First-principles data

WC-type MoP(0001) deposited on hexagonal Nb₂AlC(0001), lattice match 2 was studied in r²SCAN+rVV10, where its work of interfacial separation equals 6.17 J m-2, its minimum interfacial distance equals 2.90 Å and its Φ(MoP) − Φ(Nb₂AlC) equals -0.562 eV.